DFT results

Task: estimate the r2SCAN+rVV10 result for Cs$_{2}$TeI$_{4}$ (space group P4/mmm).
Answer: net moment per formula unit 0.00 μB

Task: estimate the r2SCAN+rVV10 result for La$_{2}$Pa intermetallic (space group I4/mmm).
Answer: net moment per formula unit 0.00 μB

Task: estimate the r2SCAN+rVV10 result for Cu$_{2}$CdGeTe$_{3}$S (space group Cm).
Answer: net moment per formula unit 0.00 μB

Task: estimate the r2SCAN result for Nb$_{8}$In intermetallic (space group I4/mmm).
Answer: net moment per formula unit 0.00 μB

Q: What does r2SCAN give for scandium iridium silicide (Sc$_{6}$Ir$_{16}$Si$_{7}$) (space group Fm$\bar{3}$m)?
A: The net moment per formula unit is 0.00 μB.

Q: What does r2SCAN give for indium(I) tetrafluoroborate (InBF$_{4}$) (space group Pnma)?
A: The net moment per formula unit is 0.00 μB.

Q: What does r2SCAN give for MnHg2In4Pb2 (space group C2/m)?
A: The net moment per formula unit is 0.00 μB.

Q: What does r2SCAN+rVV10 give for CdInAsS (space group Pca2$_{1}$)?
A: The net moment per formula unit is 0.00 μB.

Task: estimate the r2SCAN+D4 result for SbTe$_{2}$ (space group P2$_{1}$/m).
Answer: net moment per formula unit 0.00 μB

Q: What does r2SCAN give for GdYZr3N5 (space group Cm) (remark: the magnetic order is undecided)?
A: The net moment per formula unit is 6.94 μB.

Q: What does r2SCAN give for LiMnNiSn intermetallic (space group F$\bar{4}$3m)?
A: The net moment per formula unit is 4.07 μB.

Q: What does SOGGA give for FeNiZn$_{4}$Ag$_{2}$ intermetallic (space group P4/mmm) (remark: another spin order may be lower)?
A: The net moment per formula unit is 2.15 μB.

Q: What does r2SCAN+rVV10 give for praseodymium ruthenium rhodium boride (Pr$_{2}$Ru$_{3}$Rh$_{3}$B$_{4}$) (space group P6/mmm) (remark: 4f moments left out)?
A: The net moment per formula unit is 0.00 μB.

Q: What does TASK give for DyHO$_{2}$ (space group P2$_{1}$/m) (remark: other calculations of this phase find no net moment)?
A: The net moment per formula unit is 5.0 μB.

Task: estimate the rev-vdW-DF2 result for lithium magnesium copper fluoride (Li$_{2}$MgCuF$_{6}$) (space group P4/mmm) (remark: another spin order may be lower).
Answer: net moment per formula unit 0.85 μB

Q: What does rVV10 give for A15 vanadium-gallium (remark: doubtful)?
A: The net moment per formula unit is 0.36 μB.

Q: What does HSE06 give for TiAu$_{2}$ intermetallic (space group I4/mmm) (remark: other calculations of this phase find no net moment)?
A: The net moment per formula unit is 0.73 μB.

Task: estimate the PBEsol+SOC result for Fe3IrN (space group Pm-3m).
Answer: net moment per formula unit 7.08 μB

Q: What does r2SCAN give for lithium cobalt silicide (LiCo$_{4}$Si$_{8}$) (space group Pm$\bar{3}$m)?
A: The net moment per formula unit is 0.00 μB.

Q: What does r2SCAN+rVV10 give for MnAlF5 (space group Cmcm)?
A: The net moment per formula unit is 0.00 μB.

Q: What does PBEsol give for MnRuNiAl intermetallic (space group F$\bar{4}$3m)?
A: The net moment per formula unit is 3.96 μB.

Task: estimate the HSE06 result for Ba8Zr3Sb4O24 (space group P-3m1).
Answer: net moment per formula unit 0.00 μB

Q: What does r2SCAN+rVV10 give for Li3MgAlTe2Se2 (space group P21/c)?
A: The net moment per formula unit is 0.00 μB.

Task: estimate the HSEsol result for Ag$_{15}$Cd$_{8}$Ge$_{8}$BCSe$_{31}$ (space group P1).
Answer: net moment per formula unit 0.00 μB